Computed values

Li<sub>3</sub>Y<sub>2</sub>PaS<sub>6</sub> in #12 by r²SCAN => net magnetization 0.00 μB/atom
K<sub>2</sub>NpTe<sub>3</sub> in #12 by r2SCAN+rVV10 => net magnetization 0.00 μB/atom
V<sub>2</sub>OSe<sub>2</sub> in #139 by r²SCAN => net magnetization 0.00 μB/atom
LiMnSe<sub>2</sub> in #122 by r²SCAN => net magnetization 1.00 μB/atom
InGaAs2 in F-43m by HSE06 => net magnetization 0.00 μB/atom
Li3V5O10 in P-1 by r2SCAN+U => net magnetization 0.00 μB/atom
CsCu<sub>2</sub>VTe<sub>4</sub> in #40 by r2SCANh => net magnetization 0.00 μB/atom
Sc<sub>2</sub>Co<sub>3</sub>Si<sub>5</sub> in #72 by r²SCAN (remark: the magnetic order is undecided) => net magnetization 0.04 μB/atom